Calculated properties

- TiP2S6 in No. 43: r²SCAN and r²SCAN+rVV10 (remark: signs depend on the cell's orientation) bare electronic contribution to r23 5.09 pm/V, bare electronic contribution to r33 -3.48 pm/V, bare electronic contribution to r42 3.94 pm/V, bare electronic contribution to r13 1.27 pm/V, bare electronic contribution to r51 0.79 pm/V
- AlZnSbTe in No. 160: r²SCAN and r²SCAN+rVV10 (remark: signs depend on the cell's orientation) bare electronic contribution to r33 -3.42 pm/V, bare electronic contribution to r22 2.32 pm/V, bare electronic contribution to r13 1.84 pm/V, bare electronic contribution to r51 1.80 pm/V
- Mg3Se2S in Cc: r²SCAN and r²SCAN+rVV10 (remark: signs depend on the cell's orientation) bare electronic contribution to r21 0.49 pm/V, bare electronic contribution to r33 0.71 pm/V, bare electronic contribution to r62 0.49 pm/V, bare electronic contribution to r11 -0.49 pm/V, bare electronic contribution to r13 -0.35 pm/V, bare electronic contribution to r23 -0.35 pm/V
- Ru2SbAs3 in Pm: r2SCAN meta-GGA (remark: signs depend on the cell's orientation) bare electronic contribution to r11 -0.88 pm/V, bare electronic contribution to r23 -0.35 pm/V, bare electronic contribution to r13 -0.30 pm/V, bare electronic contribution to r53 0.24 pm/V, bare electronic contribution to r33 -0.16 pm/V, bare electronic contribution to r51 -0.27 pm/V